Sn₃Rh₂CoMg₃ [P6̄2m] by r²SCAN + spin-orbit coupling → orbital moments (spins along c, Rh) 0.004 μB, orbital moments (spins along a, Co) 0.055 μB, orbital moments (spins along a, Rh) 0.003 μB
C₂₈H₂₆Cu₂N₆S₄ [P1̄] by r²SCAN+rVV10 shifted to the HSE06 gap → calculated onset above band gap 0.09 eV, onset of direct absorption at 10 per μm 3.90 eV, direct absorption at 589 nm 0.25 per μm, efficiency of an ideal solar cell 0.5 μm thick by direct absorption 15.7 %
Au₆AgCa₂ [P3̄m1] by r2SCAN meta-GGA → states at Fermi level with spin-orbit coupling 0.48 per eV per atom
Zr₂HfN₃ [Immm] by r2SCAN meta-GGA → volume 11.9 Å³ per atom
diopside (MgCaSi₂O₆) [C2/c], nitrogen substituting for oxygen, Wyckoff site 8f, x = 0.15, y = 0.02, z = 0.0 by r²SCAN with HSE06 band edges → transition level below conduction band (+3/+2) 6.60 eV, transition level above valence band (+2/+1) 0.80 eV, transition level below conduction band (+2/+1) 6.21 eV, transition level above valence band (+1/0) 1.06 eV, transition level below conduction band (+1/0) 5.95 eV
Mg6SO3Se2 [P1] by HSE06 hybrid DFT → calculated band gap 2.75 eV
Ni₃CuO₄ [P4₁22] by r²SCAN+U+rVV10 → largest atomic moment 1.66 μB, magnetisation 0.00 T, lead of parallel spins over the best other order -103 meV per magnetic atom
Fe₄ZrAs₂ [P4₂/mnm] by r2SCAN meta-GGA → nearest neighbours (Fe–As) 2.40 Å, nearest neighbours (Zr–As) 2.86 Å